Simulation summary

According to rev-vdW-DF2, a Pd_{Cu} center (site 2 of 2) in La2Cu3Ga in Fmmm (16.7% Pd) has a DOS within ~0.4 eV of E_F of 0.788 states/eV per atom.
At the TM level, MgYAl4 in P-3m1 shows a DOS within ~0.4 eV of E_F of 0.455 states/eV per atom.
At the DFT-r2SCAN level, a neutral V_{P} center (9-fold site) in FeCo6P4 in P-6m2 (33-atom cell) (remark: not the ground state) shows a DOS within ~0.4 eV of E_F of 0.605 states/eV per atom, a DOS spin polarization near E_F of -38.08 %, a total spin magnetic moment of the cell of 15.87 Bohr magnetons and a largest atomic spin magnetic moment of 2.967 Bohr magnetons.
At the DFT-HSE06 level, Ti3Bi2Sb in Cmcm (on the lattice of Hf3Bi2Sb) shows a DOS within ~0.4 eV of E_F of 0.589 states/eV per atom.
According to GFN1-xTB (tight binding), TiNb3S8 in P-3m1 (remark: doubtful: it relaxed to a cell whose proportions differ from the given one's by over 8%) has a DOS within ~0.4 eV of E_F of 1.009 states/eV per atom, a G_VRH of 29.53 GPa, a VRH Young's modulus of 76.39 GPa, a c11 of 104.7 GPa, a c12 of 25.54 GPa and a c13 of 36.57 GPa.
According to DFT-PBEsol, a neutral V_{Ag} center (site 4 of 7) in MgAg14Al in Amm2 (32-atom cell) (remark: doubtful) has a DOS within ~0.4 eV of E_F of 0.306 states/eV per atom.
According to OFR2, Fe2CoGe in F-43m has a DOS within ~0.4 eV of E_F of 0.539 states/eV per atom, a DOS spin polarization near E_F of 11.43 % and a largest atomic spin magnetic moment of 2.656 Bohr magnetons.
According to DFT-PBEsol, In4Pd6SnPb in C2/m (+1% biaxial strain in the (100) plane, other dimensions held) has a DOS within ~0.4 eV of E_F of 0.328 states/eV per atom, an energy relative to the unstrained structure of 2.880 meV/atom and a half-trace of the in-plane stress tensor (compression negative) of 2.499 GPa.
At the DFT-PBEsol level, NiSbO4 in I41md shows a DOS within ~0.4 eV of E_F of 0.284 states/eV per atom, a DOS spin polarization near E_F of -4.91 % and a largest atomic spin magnetic moment of 0.786 Bohr magnetons.
According to DFT-HSE06, CoNi12Li3 in P4/mmm has a DOS within ~0.4 eV of E_F of 0.346 states/eV per atom, a DOS spin polarization near E_F of -40.74 % and a largest atomic spin magnetic moment of 2.355 Bohr magnetons.